Computed values

## Zr5CuBi3 in P63/mcm
PBEsol + SOC results
superconducting transition temperature for μ* = 0.10: 0.00 K
superconducting transition temperature for μ* = 0.16: 0.00 K

## Sr2Sn2AsP in P4mm
DFT-r2SCAN results
superconducting transition temperature for μ* = 0.10: 2.4 K
superconducting transition temperature for μ* = 0.16: 1.1 K

## 1T-TiTe2 in P-3m1
DFT-r2SCAN results
superconducting transition temperature for μ* = 0.10: 0.00 K
superconducting transition temperature for μ* = 0.16: 0.00 K

## YZr4N4 in I4/m
DFT-r2SCAN results
superconducting transition temperature for μ* = 0.10: 6.2 K
superconducting transition temperature for μ* = 0.16: 2.3 K